Within r²SCAN+rVV10, monoclinic PdHg2Rb2Br8 [C2/m, no. 12] is found to have an electron DOS effective mass of 6.0 m_e, an effective density of states for electrons at T = 300 K of 3.6e+20 cm⁻³, a splitting between the lowest and second-lowest conduction bands of 0.72 eV, an effective mass of holes of 7.5 m_e, a density of states effective mass of holes of 8.4 m_e and an effective density of states in the valence band at 300 K of 6.1e+20 cm⁻³.
Within DFT (r2SCAN), rhombohedral SmFrO2 [R-3m, no. 166] is found to have an electron DOS effective mass of 1.1 m_e, an effective density of states for electrons at T = 300 K of 2.9e+19 cm⁻³, a splitting between the lowest and second-lowest conduction bands of 2.57 eV, an effective mass of holes of 1.6 m_e, a density of states effective mass of holes of 1.8 m_e and an effective density of states in the valence band at 300 K of 6.2e+19 cm⁻³.
10H-SiC [P3m1] was studied in DFT (r2SCAN), where its electron DOS effective mass equals 1.2 m_e, its effective density of states for electrons at T = 300 K equals 3.4e+19 cm⁻³, its splitting between the lowest and second-lowest conduction bands equals 0.06 eV, its effective mass of holes equals 1.4 m_e, its density of states effective mass of holes equals 2.3 m_e and its effective density of states in the valence band at 300 K equals 8.9e+19 cm⁻³. When SiC (alpha, wurtzite, P63mc) is measured, the hole mass is 1 m_e (300 K).
Within DFT (r2SCAN), triclinic Zr2ON2 [P1, no. 1] is found to have an electron DOS effective mass of 0.74 m_e, an effective density of states for electrons at T = 300 K of 1.6e+19 cm⁻³, a splitting between the lowest and second-lowest conduction bands of 0.63 eV, an effective mass of holes of 2.5 m_e, a density of states effective mass of holes of 4.7 m_e and an effective density of states in the valence band at 300 K of 2.5e+20 cm⁻³.
Within DFT (r2SCAN), rhombohedral LaGa3B4O12 [R32, no. 155] is found to have an electron DOS effective mass of 2.7 m_e, an effective density of states for electrons at T = 300 K of 1.1e+20 cm⁻³, a splitting between the lowest and second-lowest conduction bands of 0.25 eV, an effective mass of holes of 5.2 m_e, a density of states effective mass of holes of 6.9 m_e and an effective density of states in the valence band at 300 K of 4.6e+20 cm⁻³.
Within r²SCAN+rVV10, triclinic C16H15N3O5 [P-1, no. 2] is found to have an electron DOS effective mass of 11 m_e, an effective density of states for electrons at T = 300 K of 9.6e+20 cm⁻³, a splitting between the lowest and second-lowest conduction bands of 0.01 eV, an effective mass of holes of 10 m_e, a density of states effective mass of holes of 7.8 m_e and an effective density of states in the valence band at 300 K of 5.4e+20 cm⁻³.
Na2UHfN4 [P2/m] was studied in DFT (r2SCAN), where its electron DOS effective mass equals 2.7 m_e, its effective density of states for electrons at T = 300 K equals 1.1e+20 cm⁻³, its splitting between the lowest and second-lowest conduction bands equals 0.45 eV, its effective mass of holes equals 1.1 m_e, its density of states effective mass of holes equals 1.4 m_e and its effective density of states in the valence band at 300 K equals 4e+19 cm⁻³.
Within DFT (r2SCAN), triclinic LiGaPO4F [P-1, no. 2] is found to have an electron DOS effective mass of 0.52 m_e, an effective density of states for electrons at T = 300 K of 9.5e+18 cm⁻³, a splitting between the lowest and second-lowest conduction bands of 2.38 eV, an effective mass of holes of 4.3 m_e, a density of states effective mass of holes of 6.3 m_e and an effective density of states in the valence band at 300 K of 3.9e+20 cm⁻³.
Within DFT (r2SCAN), orthorhombic Rh2AlBa5O11 [Pnma, no. 62] is found to have an electron DOS effective mass of 9.9 m_e, an effective density of states for electrons at T = 300 K of 7.8e+20 cm⁻³, an energy offset of the next same-spin conduction band of 0.00 eV, an absolute energy difference between the majority- and minority-spin conduction band edges of 2.21 eV, an effective mass of holes of 4.8 m_e and a density of states effective mass of holes of 3.5 m_e.
monoclinic AuP2O6 [C2/c, no. 15] was studied in DFT (r2SCAN), where its electron DOS effective mass equals 20 m_e, its effective density of states for electrons at T = 300 K equals 2.2e+21 cm⁻³, its energy offset of the next same-spin conduction band equals 1.93 eV, its effective mass of holes equals 11 m_e, its density of states effective mass of holes equals 7.8 m_e and its effective density of states in the valence band at 300 K equals 5.5e+20 cm⁻³.
monoclinic AuRbSeS2 [C2/c, no. 15] was studied in r²SCAN+rVV10, where its electron DOS effective mass equals 0.62 m_e, its effective density of states for electrons at T = 300 K equals 1.2e+19 cm⁻³, its splitting between the lowest and second-lowest conduction bands equals 0.52 eV, its effective mass of holes equals 1.3 m_e, its density of states effective mass of holes equals 3.6 m_e and its effective density of states in the valence band at 300 K equals 1.7e+20 cm⁻³.
Within r²SCAN+U, monoclinic CoBaO3 [C2, no. 5] is found to have an electron DOS effective mass of 5.3 m_e, an effective density of states for electrons at T = 300 K of 3e+20 cm⁻³, an energy offset of the next same-spin conduction band of 0.01 eV, an absolute energy difference between the majority- and minority-spin conduction band edges of 0.45 eV, an effective mass of holes of 5.0 m_e and a density of states effective mass of holes of 2.7 m_e.
Within r²SCAN+rVV10, orthorhombic ZnGdFrTe3 [Cmcm, no. 63] is found to have an electron DOS effective mass of 1.4 m_e, an effective density of states for electrons at T = 300 K of 4.1e+19 cm⁻³, an energy offset of the next same-spin conduction band of 0.03 eV, an effective mass of holes of 0.52 m_e, a density of states effective mass of holes of 0.90 m_e and an effective density of states in the valence band at 300 K of 2.1e+19 cm⁻³.
Within DFT (r2SCAN), trigonal AlLaTeO6 [P-31c, no. 163] is found to have an electron DOS effective mass of 0.74 m_e, an effective density of states for electrons at T = 300 K of 1.6e+19 cm⁻³, a splitting between the lowest and second-lowest conduction bands of 0.19 eV, an effective mass of holes of 4.2 m_e, a density of states effective mass of holes of 13 m_e and an effective density of states in the valence band at 300 K of 1.2e+21 cm⁻³.
Within r²SCAN+rVV10, LaPuH2Cl4 [P-6m2] is found to have an electron DOS effective mass of 20 m_e, an effective density of states for electrons at T = 300 K of 2.2e+21 cm⁻³, an energy offset of the next same-spin conduction band of 0.00 eV, an effective mass of holes of 26 m_e, a density of states effective mass of holes of 15 m_e and an effective density of states in the valence band at 300 K of 1.5e+21 cm⁻³.
monoclinic Mn3SrO6 [Cc, no. 9] was studied in r²SCAN+U, where its electron DOS effective mass equals 5.9 m_e, its effective density of states for electrons at T = 300 K equals 3.6e+20 cm⁻³, its energy offset of the next same-spin conduction band equals 0.00 eV, its absolute energy difference between the majority- and minority-spin conduction band edges equals 1.17 eV, its effective mass of holes equals 8.5 m_e and its density of states effective mass of holes equals 9.1 m_e.
triclinic WCr2F8 [P-1, no. 2] was studied in r²SCAN+U, where its electron DOS effective mass equals 27 m_e, its effective density of states for electrons at T = 300 K equals 3.4e+21 cm⁻³, its energy offset of the next same-spin conduction band equals 0.69 eV, its effective mass of holes equals 16 m_e, its density of states effective mass of holes equals 17 m_e and its effective density of states in the valence band at 300 K equals 1.7e+21 cm⁻³.
Within r²SCAN+rVV10, orthorhombic Fr2TeS2 [Cmc2_1, no. 36] is found to have an electron DOS effective mass of 1.4 m_e, an effective density of states for electrons at T = 300 K of 4.1e+19 cm⁻³, a splitting between the lowest and second-lowest conduction bands of 0.24 eV, an effective mass of holes of 3.8 m_e, a density of states effective mass of holes of 5.0 m_e and an effective density of states in the valence band at 300 K of 2.8e+20 cm⁻³.
triclinic C3H9IN6O [P-1, no. 2] was studied in r²SCAN+rVV10, where its electron DOS effective mass equals 6.6 m_e, its effective density of states for electrons at T = 300 K equals 4.2e+20 cm⁻³, its splitting between the lowest and second-lowest conduction bands equals 0.11 eV, its effective mass of holes equals 32 m_e, its density of states effective mass of holes equals 16 m_e and its effective density of states in the valence band at 300 K equals 1.6e+21 cm⁻³.
Within DFT (r2SCAN), Li3GaN2 [Ia-3] is found to have an electron DOS effective mass of 0.35 m_e, an effective density of states for electrons at T = 300 K of 5.3e+18 cm⁻³, a splitting between the lowest and second-lowest conduction bands of 0.12 eV, an effective mass of holes of 1.2 m_e, a density of states effective mass of holes of 3.9 m_e and an effective density of states in the valence band at 300 K of 1.9e+20 cm⁻³.
Within DFT (r2SCAN), trigonal CeNa2F6 [P321, no. 150] is found to have an electron DOS effective mass of 28 m_e, an effective density of states for electrons at T = 300 K of 3.7e+21 cm⁻³, a splitting between the lowest and second-lowest conduction bands of 0.04 eV, an effective mass of holes of 5.2 m_e, a density of states effective mass of holes of 16 m_e and an effective density of states in the valence band at 300 K of 1.6e+21 cm⁻³.
Within r²SCAN+U, rhombohedral MoY3Na4O8 [R-3m, no. 166] is found to have an electron DOS effective mass of 1.7 m_e, an effective density of states for electrons at T = 300 K of 5.6e+19 cm⁻³, an energy offset of the next same-spin conduction band of 0.03 eV, an effective mass of holes of 2.7 m_e, a density of states effective mass of holes of 3.7 m_e and an effective density of states in the valence band at 300 K of 1.8e+20 cm⁻³.
Within r²SCAN+U, tetragonal TiMnSr2O6 [P4/mmm, no. 123] is found to have an electron DOS effective mass of 0.88 m_e, an effective density of states for electrons at T = 300 K of 2.1e+19 cm⁻³, an energy offset of the next same-spin conduction band of 0.50 eV, an effective mass of holes of 1.9 m_e, a density of states effective mass of holes of 5.2 m_e and an effective density of states in the valence band at 300 K of 2.9e+20 cm⁻³.
monoclinic Bi2Si2O7 [C2/m, no. 12] was studied in DFT (r2SCAN), where its electron DOS effective mass equals 0.81 m_e, its effective density of states for electrons at T = 300 K equals 1.8e+19 cm⁻³, its splitting between the lowest and second-lowest conduction bands equals 1.81 eV, its effective mass of holes equals 1.0 m_e, its density of states effective mass of holes equals 1.7 m_e and its effective density of states in the valence band at 300 K equals 5.8e+19 cm⁻³.
monoclinic PbNbP2O8 [C2/m, no. 12] was studied in DFT (r2SCAN), where its electron DOS effective mass equals 4.3 m_e, its effective density of states for electrons at T = 300 K equals 2.2e+20 cm⁻³, its energy offset of the next same-spin conduction band equals 0.14 eV, its effective mass of holes equals 16 m_e, its density of states effective mass of holes equals 15 m_e and its effective density of states in the valence band at 300 K equals 1.4e+21 cm⁻³.
Within DFT (r2SCAN), monoclinic ScRb2Si4O10F [P2_1/m, no. 11] is found to have an electron DOS effective mass of 0.51 m_e, an effective density of states for electrons at T = 300 K of 9.2e+18 cm⁻³, a splitting between the lowest and second-lowest conduction bands of 0.25 eV, an effective mass of holes of 35 m_e, a density of states effective mass of holes of 15 m_e and an effective density of states in the valence band at 300 K of 1.5e+21 cm⁻³.
Zn(NH3)CO3 [Pna21] was studied in r²SCAN+rVV10, where its electron DOS effective mass equals 0.61 m_e, its effective density of states for electrons at T = 300 K equals 1.2e+19 cm⁻³, its splitting between the lowest and second-lowest conduction bands equals 1.51 eV, its effective mass of holes equals 4.8 m_e, its density of states effective mass of holes equals 4.4 m_e and its effective density of states in the valence band at 300 K equals 2.3e+20 cm⁻³.
Within DFT (r2SCAN), monoclinic ordered AuBSe0.5S1.5 [C2, no. 5] is found to have an electron DOS effective mass of 0.29 m_e, an effective density of states for electrons at T = 300 K of 4e+18 cm⁻³, a splitting between the lowest and second-lowest conduction bands of 0.24 eV, an effective mass of holes of 0.68 m_e, a density of states effective mass of holes of 1.1 m_e and an effective density of states in the valence band at 300 K of 3e+19 cm⁻³.
Within DFT (r2SCAN), Sr3(BO3)P [P63/mmc] is found to have an electron DOS effective mass of 0.37 m_e, an effective density of states for electrons at T = 300 K of 5.6e+18 cm⁻³, a splitting between the lowest and second-lowest conduction bands of 0.21 eV, an effective mass of holes of 1.2 m_e, a density of states effective mass of holes of 6.7 m_e and an effective density of states in the valence band at 300 K of 4.4e+20 cm⁻³.
Within DFT (r2SCAN), trigonal PdBiTeO6 [P-31c, no. 163] is found to have an electron DOS effective mass of 0.96 m_e, an effective density of states for electrons at T = 300 K of 2.3e+19 cm⁻³, an energy offset of the next same-spin conduction band of 0.50 eV, an effective mass of holes of 5.9 m_e, a density of states effective mass of holes of 5.9 m_e and an effective density of states in the valence band at 300 K of 3.6e+20 cm⁻³.
Within DFT (r2SCAN), rhombohedral PuCd3Na4O8 [R-3m, no. 166] is found to have an electron DOS effective mass of 6.5 m_e, an effective density of states for electrons at T = 300 K of 4.2e+20 cm⁻³, an energy offset of the next same-spin conduction band of 0.00 eV, an absolute energy difference between the majority- and minority-spin conduction band edges of 0.70 eV, an effective mass of holes of 8.4 m_e and a density of states effective mass of holes of 12 m_e.
orthorhombic Y2Se3 [Fddd, no. 70] was studied in r²SCAN+rVV10, where its electron DOS effective mass equals 0.90 m_e, its effective density of states for electrons at T = 300 K equals 2.2e+19 cm⁻³, its splitting between the lowest and second-lowest conduction bands equals 0.00 eV, its effective mass of holes equals 0.88 m_e, its density of states effective mass of holes equals 1.3 m_e and its effective density of states in the valence band at 300 K equals 3.8e+19 cm⁻³.